| formula | symmetry | theory | result |
|---|---|---|---|
| BaCu2O3 | Cmmm | r²SCAN | convex hull distance ΔE_hull 11 meV atom⁻¹; cohesive energy Ec 4.55 eV/atom; density ρ 5.79 g cm⁻³ |
| cubic Bi3 Sr1 | Pm-3m, cubic | r2SCAN+rVV10 | average on-site force constant of Sr 52 N/m; average on-site force constant of Bi 39 N/m |
| Sr4AsPCl2 | P2/m | r2SCAN+rVV10 | As 4s orbital occupancy per atom 1.8; mean energy of the filled arsenic 4s states measured from the valence band edge -8.77 eV; As 4p orbital occupancy per atom 5.0; mean energy of the filled arsenic 4p states measured from the valence band edge -0.66 eV; P 3p orbital occupancy per atom 5.0; mean energy of the filled phosphorus 3p states measured from the valence band edge -0.74 eV |
| LiSrAgGeS4 | I-4 | r²SCAN | electron effective mass mn* (density of states) 0.48 m_0; NC (300 K) 8.4e+18 per cm³; ΔE to next CB 2.00 eV; mh* 0.80 m_0; valence band DOS mass 0.80 m_0; NV (300 K) 1.8e+19 per cm³ |